| formula | space group | system | functional | remark | theoretical bandgap [eV] | expt. |
|---|---|---|---|---|---|---|
| SrCa(O2)(OH)2 | P21/m | - | HSE | - | 4.83 | - |
| Cs3 O4 P1 | Pnma, #62 | - | DD-r2SCANH with spin-orbit coupling | - | 7.34 | - |
| Cu1 Lu1 S2 | P3m1, #156 | - | DD-RSH-CAM | - | 3.02 | - |
| O3 Sn1 Zn1 | Amm2, #38 | - | GW (G0W0 from HSE06) | - | 2.88 | O3 Sn1 Zn1 (phase not stated): band gap = 3.5 eV (1e+20 carriers per cm³) |
| Fe17 K13 O32 | I4̄, #82 | - | r2SCAN+U | - | 1.83 | - |
| Na3Tm2BiS6 | C2/m | - | HSE | 4f levels left out | 3.63 | - |
| Ac2SiI2 | R-3m | - | HSE | - | 0.83 | - |
| InGeS3 | P-31m | - | DD-RSH-CAM with spin-orbit coupling | - | 2.21 | - |
| Cl8 Rb1 Sb1 Sr2 | P2/m, #10 | - | r2SCAN+rVV10 | - | 3.24 | - |
| F4 V1 | P2₁/c, #14 | - | HSE | - | 4.03 | - |
| Ir2 Pd1 Sn4 | R3̄m, #166 | (101̄1) face, film thickness 3.6 Å | HSE | - | 0.00 | - |
| F1 Mg1 P1 Sr1 | P4/nmm, #129 | - | DD-r2SCANH | - | 3.05 | - |
| Ga2 Se2 Te1 | Cc, #9 | - | G0W0 with spin-orbit coupling | - | 1.53 | - |
| Li2 Mg1 S4 Si1 | I4̄2m, #121 | using the MgLi₂SiSe₄ cell parameters | HSE | - | 3.71 | - |
| Br2 Cs1 Re3 S4 | P2₁/c, #14 | - | r2SCAN+rVV10 | - | 2.04 | - |
| rock-salt NaF | Fm3̄m, #225 | single point on the r2SCAN geometry | DD-r2SCANH | - | 13.16 | band gap = 11.5 eV (approximate) |
| Ir1 Li1 Se2 | R3̄m, #166 | +1.5% biaxial strain parallel to (112̄0) | HSE | - | 1.72 | - |
| W3MoSe2S6 | P3m1 | - | HSE | - | 1.07 | - |
| Ba1 O6 Pb2 Te1 | P2₁/c, #14 | - | r²SCAN | - | 3.42 | - |
| RbAcSeS | R3m | - | HSE | - | 3.61 | - |
| Ti3Ni2Pt | P2/m | - | r²SCAN | - | 0.00 | - |
| In1 Se1 | Pnnm, #58 | - | HSE | - | 1.17 | In1 Se1 (phase not stated): band gap = 1.2 eV |
| ordered Si₀.₇₅Ge₀.₂₅ | C2/m, #12 | - | r2SCAN+SOC | - | 0.45 | - |
| La2 Mn1 O6 | C2/c, #15 | - | HSE | - | 1.88 | - |
| CaHfPb2O6 | P4mm | - | HSE | - | 2.25 | - |
| Co3 Mn2 Si1 | P6₃/mmc, #194 | - | rMS-RPBEl | - | 0.00 | - |
| cubic La₂O₃ | - | - | HSE | - | 4.95 | La2O3 (C-form, Ia-3): optical gap = 5.6 eV (film, onset of strong absorption, UV absorption edge) |
| Hg6 Mg1 Se5 Te2 | R3m, #160 | -0.8% biaxial strain parallel to (0001) | HSE | - | 0.00 | - |
| KOsOCl4 | C2/m | - | HSE | - | 1.53 | - |
| Ca1 Ga1 La1 Sn1 | Amm2, #38 | - | r²SCAN | - | 0.00 | - |
| skutterudite Sn₃Ir₂Te₃ | R3̄, #148 | - | HSE | - | 1.14 | - |
| Ga-jadeite (NaGaSi₂O₆) | - | - | HSE | - | 6.45 | - |